Calculated properties

r²SCAN gives the (10-11) surface of Ba3Sc2WO9 [P-3m1] (ending in BaO over ScO2, from the bulk band edges) a surface electron affinity of 2.54 eV.

HSE06 gives the (100) surface of orthorhombic GeSb₂Te₄ [Pbam, no. 55] (Sb termination above Te and Te, from the bulk band edges) a surface electron affinity of 4.12 eV.